First-principles data

| crystal | symmetry | theory | result |
|---|---|---|---|
| cubic Co4Al3Si4 | I-43m, no. 217 | MACE-MPA-0 (machine-learned potential) | conventional cell volume 308.8 Å³; number of formula units Z 2; volume per atom 14.03 Å³ |
| tetragonal Sn2LaKO6 | P4/mmm, no. 123 | SevenNet-l3i5 (machine-learned potential) | cell volume V 138.4 Å³; number of atoms in the cell 10; volume per atom 13.84 Å³ |
| BaZnGe | P-6m2 | PET-OMat-S (machine-learned potential) | volume of the unit cell 85.01 Å³; number of atoms in the cell 3 |
| CdHg5Zn2S4Se4 | Amm2 | Stillinger-Weber (force field) | volume of the unit cell 804.7 Å³; number of formula units Z 2 |